According to r2SCAN+U, SrLaMnWO6 (space group No. 82) has a quadrupole coupling size (La) of 127 MHz, a highest NQR line (La) of 27.2 MHz, a field gradient Vzz (Mn) of -0.99 ×10²¹ V/m², a field gradient's asymmetry (Mn) of 0.00, a quadrupole coupling size (Mn) of 7.89 MHz and a highest NQR line (Mn) of 2.37 MHz.
According to r2SCAN+rVV10, RbZnUTe3 (space group No. 11) has a quadrupole coupling size (Zn) of 5.48 MHz and a highest NQR line (Zn) of 1.64 MHz.
According to r2SCAN+rVV10, K2MnU2Se6 (space group No. 12) has a quadrupole coupling size (Mn) of 8.62 MHz and a highest NQR line (Mn) of 2.32 MHz.
According to r2SCAN+rVV10, Sr2MgBiSb (space group No. 36) has a quadrupole coupling size (Bi) of 230 MHz, a highest NQR line (Bi) of 35.4 MHz, a field gradient Vzz (Sb) of -9.21 ×10²¹ V/m², a field gradient's asymmetry (Sb) of 0.09, a quadrupole coupling size (Sb) of 121 MHz and a highest NQR line (Sb) of 36.2 MHz.